Calculated properties

Task: estimate the r2SCAN+rVV10 result for Cs₂PS₄ (P2₁/m).
Answer: states at the Fermi level 0.080 per eV per atom

Q: What does DFT-PBEsol give for the magnesium mercury zinc selenide MgHg₂ZnSe₄ (R3m) (remark: without LO-TO splitting)?
A: The highest zone-center phonon is 289 cm⁻¹.

Q: What does DFT (r2SCAN) give for Zn₄HgSe₂S₂Te (Pm)?
A: The volume is 23.5 Å³ per atom.

Q: What does DFT (r2SCAN) give for VNi5Pd2 (Pbam)?
A: The magnetisation is 0.22 T and the spin polarisation at Fermi level is -62 %.

Task: estimate the DFT (r2SCAN) result for a-Ti-B-W (30 at.% B and 6 at.% W, balance Ti) (remark: a learned potential made the glass; not converged).
Answer: thermopower at 300 K 0.9 μV/K

Task: estimate the DFT (r2SCAN) result for the lithium zinc sulfide Li₂ZnS₂ (P3m1).
Answer: energy above hull 42 meV/atom, cohesive energy 3.36 eV/atom and density 2.88 g/cm³

Q: What does DFT (r2SCAN) give for Rb2CuV2O4(PO4)2 (P21/c)?
A: The magnetic moment is 0.05 μB per atom.

Q: What does DFT (r2SCAN) give for La3YAl4 (P4/mmm)?
A: The nearest neighbours (Y–Al) is 3.12 Å and the nearest neighbours (La–Al) is 3.29 Å.

Task: estimate the r2SCAN+U and HSE06 result for CoTeO₄ (P2₁/c).
Answer: electronic permittivity 4.36, ionic permittivity 7.45, refractive index 2.09, birefringence 0.094, reflectance below the gap 0.124 and electronic polarisability 8.49 Å³ per formula unit

Task: estimate the G₀W₀@HSE06 with spin-orbit coupling result for Ge₃Te₂Se (P3̄m1).
Answer: inversion energy by G0W0 (negative if inverted) 0.28 eV, margin of the class by G0W0 0.28 eV and lasting inversion energy by G0W0 0.28 eV

Q: What does DFT (r2SCAN) give for FeK₂C₄O₄ (Fddd)?
A: The elastic constant (C44) is 6.1 GPa, the elastic constant (C55) is 7.0 GPa and the elastic constant (C66) is 13.4 GPa.

Q: What does DFT (r2SCAN) give for LiPbPuO5 (C2/c)?
A: The magnetic moment is 0.00 μB per atom.

Q: What does vdW-DF2 give for rutile TiO2 (P42/mnm)?
A: The isotropic shear modulus is 106 GPa, the isotropic Young's modulus is 269 GPa, the isotropic Poisson's ratio is 0.270, the elastic constant C11 is 247 GPa, the elastic constant C12 is 159 GPa and the elastic constant C13 is 135 GPa.
Measurements on it find a shear modulus of 111 GPa (rutile), a Young's modulus of 284.2 GPa (rutile, polycrystal, 298 K), a Poisson's ratio of 0.28 (296 K, purity 99.6%, sample density 4.01 g/cm3), a C11 of 273 GPa (rutile, single crystal, 293 K), a C12 of 176 GPa (rutile, single crystal, 293 K) and a C13 of 149.57 GPa (rutile, single crystal, 298 K).

Task: estimate the DFT (r2SCAN) result for intermetallic Ti₂VAl₃ (Cmmm).
Answer: states at the Fermi level 0.47 per eV per atom

Task: estimate the DFT-PBEsol result for the beryllium cadmium lead arsenide BeCdPb₂As₄ (I4̄) (under uniaxial strain of -3.6% in the [110] direction, other dimensions fixed).
Answer: density of states within about 0.2 eV of the Fermi level 0.084 states/eV per atom, energy relative to the unstrained cell 10.45 meV/atom and uniaxial stress, positive in tension -3.611 GPa

Task: estimate the DFT (r2SCAN) result for a-Fe-Co-Y (20 at.% Co and 14 at.% Y, balance Fe) (remark: a learned potential made the glass).
Answer: density 7.054 g/cm³ and formation energy 0.080 eV/atom

Task: estimate the DFT (r2SCAN) result for the niobium vanadium boride Nb₂V₃B₆ (Cmmm).
Answer: states at the Fermi level 0.33 per eV per atom

Q: What does DFT (r2SCAN) give for Rb2InSbTe4 (P2/m)?
A: The lowest optical phonon at the zone centre (negative if imaginary) is 37.78 cm⁻¹.

Task: estimate the DFT (r2SCAN) result for alpha-pentatantalum trisilicide (I4/mcm).
Answer: root mean square Fermi speed 0.55 ×10⁶ m/s, states of both spins at Fermi level 0.32 per eV per atom, electron phonon coupling lambda 0.33, transport electron phonon coupling 0.33, phonon energy below which half of the transport coupling lies 17 meV and phonon energy below which half of the resistivity at 77 K lies 16 meV

Q: What does r2SCAN+rVV10 give for BiAs3 (Pmm2)?
A: The mean Bader charge (Bi) is 0.61 e and the mean Bader charge (As) is -0.20 e.

Q: What does r2SCAN+rVV10 shifted to the HSE06 gap give for CuBaSbTe₃ (P2₁/m)?
A: The refractive index at 589 nm (at 28° from a) is 4.12, the refractive index at 589 nm (along b) is 4.56 and the refractive index at 589 nm (at 42° from c) is 5.00.

Q: What does r2SCAN+D3(BJ) give for the copper zinc indium oxide CuZnInO₃ (P3m1)?
A: The density of states within about 0.2 eV of the Fermi level is 0.814 states/eV per atom.

Q: What does DFT (r2SCAN) give for intermetallic Mg₂ZrPt₅ (I4/mmm)?
A: The states at Fermi level with spin-orbit coupling is 0.35 per eV per atom and the cohesive energy with spin-orbit coupling is 5.28 eV/atom.

Task: estimate the DFT (r2SCAN) result for HfWGa (Pmmn).
Answer: states at the Fermi level 0.38 per eV per atom